{"compound": "orthorhombic Ge8STe7", "space_group": "Pmmm, No. 47", "method": "PET-OMat-S (machine-learned potential)", "conventional cell volume [Å³]": 419.2, "number of formula units Z": 1}
{"compound": "monoclinic HgCu2GeS3Se", "space_group": "Cm, No. 8", "method": "DFT (PBEsol)", "cell volume [Å³]": 323.8, "number of atoms in the cell": 16, "volume per atom [Å³]": 20.24}
{"compound": "trigonal Co2Ag2In3Sb3", "space_group": "P3m1, No. 156", "method": "AM05", "unit cell volume [Å³]": 206.6, "number of formula units Z": 1, "volume per atom [Å³]": 20.66}
{"compound": "cubic AlLaO3", "method": "r2SCAN meta-GGA", "unit cell volume [Å³]": 54.31, "number of atoms in the cell": 5}